r2SCAN+rVV10 gives PdY4TeSe2 (P2/m) an Y-4d N(EF) per eV per Y atom of 0.86, a Pd-4d N(EF) per eV per Pd atom of 0.10, a Te-5s N(EF) per eV per Te atom of 0.006, a Te-5p N(EF) per eV per Te atom of 0.090 and a Se-4p N(EF) per eV per Se atom of 0.081. r²SCAN predicts that BaNiPdSn2 (I-4m2) has a Ba-5d N(EF) per eV per Ba atom of 0.60, a Ni-3d N(EF) per eV per Ni atom of 0.84, a Pd-4d N(EF) per eV per Pd atom of 0.30, a Sn-5s N(EF) per eV per Sn atom of 0.057 and a Sn-5p N(EF) per eV per Sn atom of 0.63. r²SCAN predicts that yttrium scandium zinc oxide (Y2ScZnO) (P4/mmm) has an Y-4d N(EF) per eV per Y atom of 0.61, a Sc-3d N(EF) per eV per Sc atom of 0.83, a Zn-3d N(EF) per eV per Zn atom of 0.015 and an O-2p N(EF) per eV per O atom of 0.023. r²SCAN predicts that HfTa3Co2 intermetallic (Fmm2) has a Hf-5d N(EF) per eV per Hf atom of 0.73, a Ta-5d N(EF) per eV per Ta atom of 0.80 and a Co-3d N(EF) per eV per Co atom of 0.63. r²SCAN predicts that YNbAl4 intermetallic (F-43m) has an Y-4d N(EF) per eV per Y atom of 0.092, a Nb-4d N(EF) per eV per Nb atom of 0.33 and an Al-3p N(EF) per eV per Al atom of 0.017. r²SCAN predicts that nickel germanide (Ni3Ge2) (R-3m) has a Ni-3d N(EF) per eV per Ni atom of 0.71, a Ge-4s N(EF) per eV per Ge atom of 0.047 and a Ge-4p N(EF) per eV per Ge atom of 0.35. r²SCAN predicts that Hf6ON2 (P-31m) has a Hf-5d N(EF) per eV per Hf atom of 0.80, an O-2p N(EF) per eV per O atom of 0.065 and a N-2p N(EF) per eV per N atom of 0.18. r²SCAN gives Pd3Au8 intermetallic (C2/m) a Pd-4d N(EF) per eV per Pd atom of 0.29 and an Au-5d N(EF) per eV per Au atom of 0.075. r²SCAN gives SrIr2In3 intermetallic (Cmcm) a Sr-4d N(EF) per eV per Sr atom of 0.47, an Ir-5d N(EF) per eV per Ir atom of 0.51, an In-5s N(EF) per eV per In atom of 0.033 and an In-5p N(EF) per eV per In atom of 0.30. r²SCAN gives MgRu2Al2 intermetallic (P4/mbm) a Ru-4d N(EF) per eV per Ru atom of 0.56 and an Al-3p N(EF) per eV per Al atom of 0.13. r²SCAN gives Mg5CuAg2 intermetallic (Pbam) a Cu-3d N(EF) per eV per Cu atom of 0.048 and an Ag-4d N(EF) per eV per Ag atom of 0.023. r²SCAN predicts that copper chromium hafnium sulfide (Cu2Cr3HfS8) (Pmna) has a Cu-3d N(EF) per eV per Cu atom of 0.48, a Cr-3d N(EF) per eV per Cr atom of 0.28, a Hf-5d N(EF) per eV per Hf atom of 0.061 and a S-3p N(EF) per eV per S atom of 0.31. r²SCAN gives CaPtInGa intermetallic (C2/m) a Ca-3d N(EF) per eV per Ca atom of 0.30, a Pt-5d N(EF) per eV per Pt atom of 0.19, an In-5s N(EF) per eV per In atom of 0.054, an In-5p N(EF) per eV per In atom of 0.41, a Ga-4s N(EF) per eV per Ga atom of 0.049 and a Ga-4p N(EF) per eV per Ga atom of 0.42. r²SCAN predicts that tantalum nickel boride (TaNiB) (Pnma) has a Ta-5d N(EF) per eV per Ta atom of 0.11, a Ni-3d N(EF) per eV per Ni atom of 0.080 and a B-2p N(EF) per eV per B atom of 0.036. r²SCAN predicts that Sc5Ir4Ga intermetallic (P4/mmm) has a Sc-3d N(EF) per eV per Sc atom of 0.19, an Ir-5d N(EF) per eV per Ir atom of 0.37, a Ga-4s N(EF) per eV per Ga atom of 0.057 and a Ga-4p N(EF) per eV per Ga atom of 0.22. r²SCAN predicts that Y4Mg3Ir2 intermetallic (P2/m) has an Y-4d N(EF) per eV per Y atom of 0.97 and an Ir-5d N(EF) per eV per Ir atom of 0.30.